DFT results

half-Heusler MgPdSb / DFT-LDA / unit-cell volume (Z = 4) 239.2 Å³
NiZn$_5$O$_6$ (space group #156) / rigid-ion Morse (force field) / unit-cell volume 140.0 Å³ / number of formula units Z 1
MgSiF$_6$ (space group #225) / N12 / unit-cell volume 383.7 Å³ / number of atoms in the cell 32
ScNbMnCo (space group #99) / GGA-PBEsol / unit-cell volume (Z = 1) 57.11 Å³
Bi2Te3 (space group R-3m) / PBE+D3 / unit-cell volume (hexagonal axes, Z = 3) 527.1 Å³ / volume per atom 35.14 Å³
Li2PtSe2 (space group Immm) / r2SCAN+rVV10 / unit-cell volume 208.1 Å³ / number of atoms in the cell 10 / volume per atom 20.81 Å³
SnSi7C8 (space group R3m) / GGA-PBE / unit-cell volume (hexagonal axes, 48 atoms) 536.8 Å³
RuPd$_2$NiGe$_2$ (space group #115) / r2SCAN+rVV10 / unit-cell volume (Z = 1) 85.38 Å³
PtMoSe2Te2 (space group P3m1) / r2SCAN+D3(BJ) / unit-cell volume (6 atoms) 139.6 Å³ / volume per atom 23.27 Å³
Bi2Si3S9 (space group P63/m) / PET-MAD-S 1.6 (machine-learned potential) / unit-cell volume 752.7 Å³ / number of formula units Z 2
AuSe (space group C2/m) / PET-MAD (a learned potential that was trained on r2SCAN), at its own relaxed structure and not DFT's / unit-cell volume 193.8 Å³ / number of formula units Z 4
Ca$_2$Br$_3$Cl (space group #6) / r²SCAN / unit-cell volume 190.9 Å³ / number of formula units Z 1 / volume per atom 31.82 Å³